Simulation summary

At the r2SCAN meta-GGA level, Sc2ZnGa2 (C2/m) shows an elastic constant (C44) of 72.2 GPa, an elastic constant (C55) of 59.0 GPa, an elastic constant (C66) of 62.8 GPa, an elastic constant (C15) of 9.4 GPa, an elastic constant (C25) of 0.0 GPa and an elastic constant (C35) of 3.9 GPa.